Calculated properties

r2SCAN meta-GGA predicts that CaIrPtGa2 [P4/nmm] has a unscreened plasma energy of free electrons of 4.21 eV, a least unscreened plasma energy over polarisations of 3.85 eV, a lowest plasmon of 14.03 eV, a plasmonic quality −ε1/ε2 at 633 nm of 0.41, a sunlight absorbed by an opaque piece of 35 % and a daylight through a 10 nm film of 27 %.
r2SCAN meta-GGA predicts that TbPdIn [P-62m] has a field gradient Vzz (In) of -5.74 ×10²¹ V/m², a field gradient's asymmetry (In) of 0.36, a quadrupole coupling size (In) of 107 MHz and a highest NQR line (In) of 17.7 MHz.
r2SCAN+rVV10 gives a (310)-oriented surface of Rh4CuIn5 [P4/m] a surface energy of 1.32 J/m².
r2SCAN meta-GGA predicts that Ti7Co16Ge8Bi [Fm-3m] has a density of 8.51 g/cm³, an energy above competing phases of 106 meV/atom, a cohesive energy of 4.77 eV/atom and a states at Fermi level of 0.18 per eV per atom.
PBEsol+DMFT gives Mo2Au [I4/mmm] a largest lasting moment of a d shell in the paramagnet of 0.117 μB, a largest instantaneous moment of a d shell of 1.777 μB and a mass enhancement of the quasiparticles of 1.121.
PET-OMAD-S (machine-learned potential) predicts that Mg3Pt2Au [P4/mmm] (+0.75% biaxial strain in the (110) plane) has a lowest optical phonon at the zone centre (negative if imaginary) of 57.46 cm⁻¹.
DFT (PBEsol) predicts that Li2TaNbO6 [Amm2] (-0.5% equibiaxial strain in (001)) has a volume of 13.9 Å³ per atom.
r2SCAN meta-GGA predicts that Hf5Rh4Pd [P4/mmm] has a plasma frequency of 5.74 eV, a rms Fermi velocity of 5.55 ×10⁵ m/s, a resistivity times mean free path of 8.55 ×10⁻¹⁶ Ω m², a lowest plasma frequency of 3.53 eV, a highest plasma frequency of 6.57 eV and a resistivity times mean free path along best axis of 6.62 ×10⁻¹⁶ Ω m².
r2SCAN meta-GGA gives In2Ta3S6 [R32] a field gradient Vzz (In) of -5.47 ×10²¹ V/m², a field gradient's asymmetry (In) of 0.00, a quadrupole coupling size (In) of 102 MHz, a highest NQR line (In) of 17.0 MHz, a field gradient Vzz (S) of 2.29 ×10²¹ V/m² and a field gradient's asymmetry (S) of 0.59.
MACE-MPA-0 (machine-learned potential) predicts that Ba4BiCl5 [Immm] has a bulk modulus of 23 GPa.
r2SCAN meta-GGA gives a (01-12)-oriented surface of Y2CS [R-3m] (Y-terminated, with CS beneath) (remark: The ionisation energy lies outside the usual range, so it may be wrong) an outer atoms move out from slab middle (Y) of -0.31 Å.
LAK gives A15 V3Sn [Pm-3n] a calculated least direct gap of 0.33 eV.
DFT (PBEsol) gives Cs3In2I5 [C2/m] a volume of 48.4 Å³ per atom.
r2SCAN+rVV10 predicts that C5H12N2O [C2/c] has an electrons per atom (filled shells, C 2p) of 2.9, a band centre from the valence band top (filled shells, C 2p) of -5.30 eV, an electrons per atom (filled shells, H 1s) of 0.7, a band centre from the valence band top (filled shells, H 1s) of -5.20 eV, an electrons per atom (filled shells, O 2p) of 4.7 and a band centre from the valence band top (filled shells, O 2p) of -2.75 eV.
r2SCAN+rVV10 gives In3Te [Imma] a band centre from the Fermi level (filled shells, Te 5p) of -3.29 eV.
r2SCAN meta-GGA gives zinc metasilicate [Pbca] a percent change of axes for 1 percent of volume (a) of 0.26, a percent change of axes for 1 percent of volume (b) of 0.25 and a percent change of axes for 1 percent of volume (c) of 0.49.